SnAlAu2La (P4/nmm, no. 129) by r2SCAN meta-GGA => permittivity at 633 nm (ε1) 2.8, permittivity at 633 nm (ε2) 16
PdPt2Be3 (P-3m1) by r2SCAN meta-GGA => permittivity at 633 nm (ε1) -5.0, permittivity at 633 nm (ε2) 13
CsCl-type plutonium arsenide by r2SCAN meta-GGA => permittivity at 633 nm (ε1) 2.9, permittivity at 633 nm (ε2) 19
AuZrHfC (R3m, no. 160) by r2SCAN meta-GGA => permittivity at 633 nm (ε1) -1.7, permittivity at 633 nm (ε2) 15